First-principles data

Calculations on Si–B–O–N glass (21.8 at.% Si, 18.5 at.% B, 36.4 at.% O and 23.3 at.% N) with r²SCAN (remark: a learned potential made the glass) yield a static dielectric constant of 4.821. Calculations on Si–P–O glass (30.3 at.% Si, 2.6 at.% P and 67.1 at.% O) with r²SCAN (remark: a learned potential made the glass) yield a static dielectric constant of 3.800. Calculations on Si–Mg–La–O glass (20.7 at.% Si, 9 at.% Mg, 7.9 at.% La and 62.3 at.% O) with r²SCAN (remark: a learned potential made the glass) yield a static dielectric constant of 8.918. With r²SCAN, we obtain for Ti–Nb–Pb–O glass (26.6 at.% Ti, 4.7 at.% Nb, 2 at.% Pb and 66.8 at.% O) (remark: a learned potential made the glass) a static dielectric constant of 32.6. Calculations on amorphous Zn73Sn27 oxide with r²SCAN (remark: a learned potential made the glass) yield a static dielectric constant of 14.360. With r²SCAN+rVV10, we obtain for GeTeSe glass (atomic ratio Ge:Te:Se = 20:74:6) (remark: a learned potential made the glass) a static dielectric constant of 37.7. Calculations on SiC0.087 glass (ρ = 2.266 g/cm³) with r²SCAN (remark: a learned potential made the glass) yield a static dielectric constant of 16.726. Calculations on Hf–Zr–Sr–O glass (21.6 at.% Hf, 8.7 at.% Zr, 4.5 at.% Sr and 65.2 at.% O) with r²SCAN (remark: a learned potential made the glass) yield a static dielectric constant of 18.551.